Calculations on ordered Ga0.6Al0.4P0.2As0.8 in R3m, no. 160 (-0.8% uniaxial deformation along [11-20]) with PBEsol yield a lowest zone-centre optic mode frequency (negative when imaginary) of 45.09 cm^-1.
Calculations on Ag2Cu5 in I4/mmm with r²SCAN yield a lowest zone-centre optic mode frequency (negative when imaginary) of 70.43 cm^-1.
Calculations on VSnS2Se2 in P-3m1, no. 164 (ε_biax = +1% in the (0001) plane) with r2SCAN+D3(BJ) yield a lowest zone-centre optic mode frequency (negative when imaginary) of 27.60 cm^-1.
With PBEsol, we obtain for Ti4ZnInO2 in P-6m2, no. 187 a lowest zone-centre optic mode frequency (negative when imaginary) of 75.09 cm^-1.
Calculations on CoAlF6 in R-3 with PBEsol yield a lowest zone-centre optic mode frequency (negative when imaginary) of 109.7 cm^-1.
Calculations on Co2NiAl3 in P4/mmm, no. 123 with HSE06 yield a lowest zone-centre optic mode frequency (negative when imaginary) of 171.4 cm^-1.
With MACE-MPA-0 (machine-learned potential), we obtain for BaMgZn5P2 in P4/mmm a lowest zone-centre optic mode frequency (negative when imaginary) of 42.82 cm^-1.
With PET-OMat-S (machine-learned potential), we obtain for Al3GaSb2Bi2 in Fmm2 (-3% uniaxial strain along [010], other dimensions held) a lowest zone-centre optic mode frequency (negative when imaginary) of 45.57 cm^-1.